{"compound": "TlPbI2Cl", "space_group": "Cmcm", "method": "r2SCAN+rVV10 shifted to the HSE06 gap", "E_onset (direct absorption, α = 1/μm) [eV]": 3.27, "calculated excess of the optical onset over the energy gap [eV]": 0.16, "E_onset (direct absorption, α = 10/μm) [eV]": 3.72, "linear absorption coefficient (direct transitions, 589 nm) [per μm]": 0.00, "theoretical maximum power conversion efficiency of a 0.5 μm thick solar cell from direct absorption [%]": 2.3}
{"compound": "MgMnB14", "space_group": "Imma", "method": "r2SCAN", "Néel transition temperature [K]": 190, "mean-field ordering temperature [K]": 713, "Weiss constant θ [K]": -1120, "magnon bandwidth [meV]": 81, "maximum spin-wave velocity [km/s]": 39, "minimum spin-wave velocity [km/s]": 9.0}
{"compound": "Ce2O2Te", "space_group": "I4/mmm", "method": "r2SCAN", "hole effective mass in the ab plane [mₑ]": 4.5, "mh* (∥ c) [mₑ]": 2.7}
{"compound": "Fe2Te3S", "space_group": "Pm", "method": "r2SCAN", "K0 [GPa]": 42}
{"compound": "SrCaNF", "space_group": "R3m", "system": "point defect Va_F", "method": "r2SCAN with HSE06 band edges", "number of unpaired electrons in the +1 charge state": 0.00, "number of unpaired electrons in the 0 charge state": 1, "number of unpaired electrons in the -1 charge state": 0.00}
{"compound": "Cs2PuI2Br4", "space_group": "C2/m", "method": "r2SCAN+U", "energy above the convex hull [meV atom⁻¹]": 31, "theoretical density [g/cm3]": 4.72}
{"compound": "hexagonal Zr(10-10) on a hexagonal GaN(10-10) substrate", "method": "r2SCAN+rVV10", "remark": "this method failed a lab check: work of separation", "work of separation per unit area [J/m²]": 3.97}
{"compound": "AcInOSe2", "space_group": "P4/nmm", "method": "MS2", "hole conductivity effective mass (directional harmonic mean) [mₑ]": 0.505}
{"compound": "Al3B2P3As2", "space_group": "R3m", "system": "-0.75% biaxial strain in the (0001) plane", "method": "OFR2", "energy difference ΔE with respect to the unstrained lattice [meV atom⁻¹]": 1.388, "average in-plane normal stress (+ tensile, − compressive) [GPa]": -1.539}
{"compound": "Li2ZnSiS4", "space_group": "I-42m", "method": "PBEsol", "elastic stiffness c13 [GPa]": 34.89, "elastic stiffness c33 [GPa]": 68.48, "elastic stiffness c44 [GPa]": 19.88, "Poisson's ratio νH in the Hill approximation": 0.315, "longitudinal wave velocity of the polycrystalline aggregate [km/s]": 5.512, "polycrystalline transverse sound velocity [km/s]": 2.863}
{"compound": "La3WO7", "space_group": "Pnma", "method": "HSE06", "calculated minimum direct band gap [eV]": 1.66, "calculated Eg (with SOC) [eV]": 1.41, "theoretical density [g/cm3]": 7.20, "E_compound − E_competing phases [meV atom⁻¹]": 37}
{"compound": "SrLaY2S4", "space_group": "P2/m", "method": "r2SCAN", "interband contribution to ε2 at 3 eV": 0.77, "interband contribution to ε2 at 5 eV": 3.6}